IrMg₂Li (Fm-3m); r2SCAN; colour parameter L*: 84; a* (CIELAB colour): 1; color parameter b*: 4; C* (CIELAB color): 4
Ni8AlGe2 (C2/m); r2SCAN; colour parameter L*: 79; a* (CIELAB colour): 2; color parameter b*: 7; C* (CIELAB color): 8
Sr3Zn4Sn4 (Immm); r2SCAN; colour parameter L*: 74; a* (CIELAB colour): 3; color parameter b*: -1; C* (CIELAB color): 3
Pt₃Pa₂Li (C2/m); r2SCAN; colour parameter L*: 76; a* (CIELAB colour): 1; color parameter b*: 3; C* (CIELAB color): 3
In₂AuS (R-3m); r2SCAN; colour parameter L*: 82; a* (CIELAB colour): 0.00; color parameter b*: 4; C* (CIELAB color): 4
Y3Sc2Zn3 (Immm); r2SCAN; colour parameter L*: 76; a* (CIELAB colour): -2; color parameter b*: 3; C* (CIELAB color): 4
PdNi₄Y₂As₃ (P-4m2); r2SCAN; colour parameter L*: 75; a* (CIELAB colour): 1; color parameter b*: 3; C* (CIELAB color): 4
SrSbAs (Pm); r2SCAN+rVV10; colour parameter L*: 69; a* (CIELAB colour): 4; color parameter b*: -5; C* (CIELAB color): 6
Sr2Pt4GeSb3 (P-4m2); r2SCAN; colour parameter L*: 76; a* (CIELAB colour): -1; color parameter b*: 11; C* (CIELAB color): 11
HfSc₃GeSi₇ (Pmm2); r2SCAN; colour parameter L*: 78; a* (CIELAB colour): 1; color parameter b*: 5; C* (CIELAB color): 5
Au₂Ba (P6/mmm); r2SCAN; colour parameter L*: 74; a* (CIELAB colour): -5; color parameter b*: 13; C* (CIELAB color): 14
ScMg2Rh5P2 (P4/mbm); r2SCAN; colour parameter L*: 73; a* (CIELAB colour): 5; color parameter b*: 3; C* (CIELAB color): 6